Computed values

When Ag$_{2}$MgSe$_{2}$ [#164] is calculated with DFT (r2SCAN), the crystal density is 6.27 g/cm^3, the energy above the convex hull of competing phases is 60 meV per atom and the atomization energy per atom is 3.11 eV/atom.
We ran a learned potential, harmonic, on a structure that the potential relaxed and DFT didn't on Rb$_{3}$CuC$_{4}$ [#166] and found that its lowest Γ-point optical phonon frequency from a machine-learned potential (negative if imaginary) is 63 cm^-1, its MLIP highest zone-center phonon frequency without the non-analytical correction is 1901 cm^-1, its lowest phonon frequency at cell-doubling wavevectors from a machine-learning potential (negative if imaginary) is 15 cm^-1, its largest imaginary phonon frequency from a machine-learning potential (given as negative, 0 if none) is 0 cm^-1, its highest phonon wavenumber calculated with a machine-learning force field is 1902 cm^-1 and its mean phonon frequency ⟨ω⟩ (MLIP) is 316 cm^-1.